Computed values

* orthorhombic ReFeF<sub>7</sub> [C222<sub>1</sub>]: r²SCAN+U+rVV10 ΔH<sub>f</sub> -2.39 eV atom⁻¹
* Sr3Ca3PbS8 [R-3m]: LDA (remark: doubtful: it includes the strain energy of another functional's geometry) ΔH<sub>f</sub> -1.85 eV atom⁻¹
* monoclinic Fe<sub>7</sub>ZrHf [C2/m], 2 + 2 superlattice: PET-OMat-S (machine-learned potential) ΔH<sub>f</sub> -0.18 eV atom⁻¹
* monoclinic Ga<sub>6</sub>NP<sub>3</sub>As<sub>2</sub> [Pm]: r2SCAN ΔH<sub>f</sub> -0.39 eV atom⁻¹
* orthorhombic Ge<sub>3</sub>C [Imm2]: r2SCAN ΔH<sub>f</sub> 0.42 eV atom⁻¹
* orthorhombic Y<sub>2</sub>KI<sub>7</sub> [Cmmm]: r²SCAN+rVV10 ΔH<sub>f</sub> -1.51 eV atom⁻¹
* Mg2SbSe3F [P-3m1]: r²SCAN+rVV10 ΔH<sub>f</sub> -1.31 eV atom⁻¹
* WMo2VC4 [Pmm2]: LDA+SOC (remark: doubtful: it includes the strain energy of another functional's geometry) ΔH<sub>f</sub> -0.19 eV atom⁻¹